DFT results

r2SCAN+U run on Sr5Mn3O12F in P6_3/m, hexagonal finished: formation energy relative to the convex hull = 4 meV/atom, density = 4.26 g/cm³
r2SCAN shifted to the HSE06 gap run on Na3Al(BO3)2 in P-3m1, trigonal finished: n(0) = 1.56, electronic dielectric constant = 2.44, RI at 589 nm = 1.57, birefringence Δn at long wavelengths = 0.030, refractive-index anisotropy at 589 nm = 0.031, Abbe's number = 66
GGA-PBEsol run on CsAgLi2Sn2S4 in Cm, monoclinic finished: frequency of the lowest Γ-point optical mode (negative values denote imaginary frequencies) = 30.94 cm^-1, direction-averaged optical dielectric constant = 5.857, mean long-wavelength refractive index = 2.420
r²SCAN run on Sc3Ni4 in R-3, rhombohedral finished: C11 = 150 GPa, C12 = 103 GPa, C13 = 91.0 GPa, C33 = 193 GPa, C44 = 32.8 GPa, C14 = 0.3 GPa
r2SCAN+rVV10 run on Pnma Sb2S3(100) on C2/c V2Se9(110) finished: work of separation W_sep = 0.24 J/m^2, shortest nearest-neighbour distance across the interface = 2.45 Å, interfacial dipole = -0.36 eV
r²SCAN run on Ga4Al2O9 in P-3c1, trigonal finished: average vibrational frequency of the gallium atoms = 242 cm^-1, average vibrational frequency of the aluminum atoms = 418 cm^-1, average vibrational frequency of the oxygen atoms = 506 cm^-1
r²SCAN run on Hf2WB6 in P6/mmm, hexagonal finished: unscreened free-carrier plasma energy ħω_p = 6.47 eV, minimum unscreened plasma energy over polarizations = 6.41 eV, lowest plasmon energy = 22.72 eV, −ε1/ε2 at 633 nm = 0.43, solar absorptance at zero transmittance = 36 %, visible transmittance T_vis at a film thickness of 10 nm = 34 %
r2SCAN+rVV10 run on FrTl2Cl3 in I4/mmm, tetragonal finished: mh* (ab plane) = 0.75 m_0, c-axis hole effective mass = 2.2 m_0
HSE06 run on NiBSe3 in C2/m, monoclinic finished: calculated band gap of the monolayer = 0.57 eV
r²SCAN run on Au2Al in Pnma, orthorhombic finished: DOS(EF) = 0.20 per eV per atom
r2SCAN+rVV10 run on RbPTeSe3 in C2/m, monoclinic finished: plasma frequency = 2.51 eV, RMS Fermi velocity = 4.72 ×10⁵ m/s, bulk resistivity × electron mean free path = 46.4 ×10⁻¹⁶ Ω m², minimum plasma frequency = 0.61 eV, maximum plasma energy ħω_p = 4.15 eV, best-axis ρλ = 19.6 ×10⁻¹⁶ Ω m²
r2SCAN with HSE06 band edges run on β-NaBH4 in P4_2/nmc, tetragonal (remark: only lower bounds) finished: p-type pinning energy E_pin(p) − E_VBM = 4.69 eV, n-type doping limit below the CBM = 1.44 eV
r²SCAN run on Zr3TiN4 in R-3m, (01-15) surface finished: WF = 2.72 eV
r²SCAN run on Pd3Ag3Au2 in Pmmm finished: per-atom electron population of the occupied Pd(4d) states = 9.5, DOS-weighted average of E − EF over occupied Pd 4d states = -2.03 eV, per-atom electron population of the occupied Ag(4d) states = 9.9, DOS-weighted average of E − EF over occupied Ag 4d states = -4.37 eV, per-atom electron population of the occupied Au(5d) states = 9.8, DOS-weighted average of E − EF over occupied Au 5d states = -4.05 eV
HSEsol run on SrSiAs2O8 in C2/m, monoclinic, (100) face, 3.9 Å film finished: calculated smallest valence-to-conduction band gap at the same k-point = 1.123 eV
r²SCAN run on ScBiRu2O6 in R3, rhombohedral (remark: doubtful: the average over energy may be far from the value at the Fermi level itself, and can even change the other way) finished: electronic DOS in a window of about ±0.4 eV centered on the Fermi energy = 0.658 states/eV per atom
r2SCAN+rVV10 run on amorphous (SiO2)0.81(Al2O3)0.107(P2O5)0.083 (remark: a learned potential made the glass) finished: density = 2.30 g/cm³
r²SCAN run on BaZn2Sn2O7 in I4/mmm, 119Sn Mössbauer spectrum finished: Sn Mössbauer shift δ (w.r.t. CaSnO3 or SnO2) = 0.07 mm/s, electric quadrupole splitting at the tin nucleus = 0.35 mm/s, electric field gradient Vzz at Sn = -4.28 ×10²¹ V/m², asymmetry parameter of the electric field gradient at Sn = 0.00
r2SCAN+rVV10 run on ScPaI6 in C2/m, monoclinic finished: effective mass of electrons = 1.50 m_0
HSE06 run on Rb2Cr3As3 in Amm2, orthorhombic finished: calculated electronic band gap = 0.00 eV; vs measured: Rb2Cr3As3 (P-6m2): band gap 0 eV (a metal, no gap)
r2SCAN+rVV10 run on CuSeF in C2/m, monoclinic finished: resistivity × MFP, worst axis = 495 ×10⁻¹⁶ Ω m²
r²SCAN run on rock-salt TiN in Fm-3m, dilute Ga solute finished: enthalpy of solution of Ga substituting for Ti = 1.47 eV, enthalpy of solution of Ga substituting for Ti at the solubility limit = 1.75 eV, volume change per Ga atom substituting for Ti = 0.4 Å^3, solute–vacancy binding energy of Ga substituting for Ti = -0.01 eV
r2SCAN+rVV10 run on SmRh(100)/Hf5Te4(110) stack finished: work of separation W_sep = 2.60 J/m^2, shortest nearest-neighbour distance across the interface = 2.48 Å, contact potential difference V_CPD = 0.835 eV
N12 run on CdCl3 in C2 (remark: doubtful: it relaxed to a cell whose proportions differ from the given one's by over 8%) finished: mean atomic volume = 41.8 Å3/atom
r²SCAN run on Pb2NbO2(SeO3)2Br in P2_1, monoclinic finished: electric field gradient Vzz at Nb = -5.72 ×10²¹ V/m², asymmetry parameter of the electric field gradient at Nb = 0.61, magnitude of CQ(Nb) = 44.3 MHz, highest nuclear quadrupole resonance frequency of niobium = 7.15 MHz, electric field gradient Vzz at Br = 4.12 ×10²¹ V/m², asymmetry parameter of the electric field gradient at Br = 0.76
BEEF-vdW run on TaCoAl5 in P4/mmm, tetragonal finished: calculated electronic band gap = 0.00 eV
r2SCAN+U run on Nb2VO4 in Pbcn, orthorhombic finished: density = 6.21 g/cm³
HSE06 run on Ba2LiAuAs2 in P-6m2 finished: electronic DOS in a window of about ±0.2 eV centered on the Fermi energy = 0.018 states/eV per atom, shear modulus (VRH average) = 31.78 GPa, Hill-averaged Young's modulus = 77.65 GPa, stiffness matrix element C11 = 102.3 GPa, stiffness matrix element C12 = 29.72 GPa, stiffness matrix element C13 = 22.94 GPa
r2SCAN+rVV10 run on ordered Mg0.5Zn0.5Te in Pmn2_1, orthorhombic finished: K0 = 45 GPa
r²SCAN run on Ba3Pa2O5N2 in I4/mmm finished: Pa–N nearest-neighbor distance = 2.06 Å, Pa–O nearest-neighbor distance = 2.23 Å, Ba–N nearest-neighbor distance = 2.64 Å, Ba–O nearest-neighbor distance = 3.01 Å
r²SCAN run on CaAg3Sn3 in R-3, rhombohedral finished: density of states at the Fermi energy including spin-orbit interaction = 0.21 per eV per atom
r2SCAN shifted to the HSE06 gap run on Sr2CuSbS5 in Cmc2_1, orthorhombic finished: calculated absorption edge offset above Eg = 0.10 eV, direct absorption onset at α = 10 μm⁻¹ = 0.57 eV, direct optical absorption coefficient α at λ = 589 nm = 23 per μm, theoretical maximum power conversion efficiency of a 0.5 μm thick solar cell from direct absorption = 9.8 %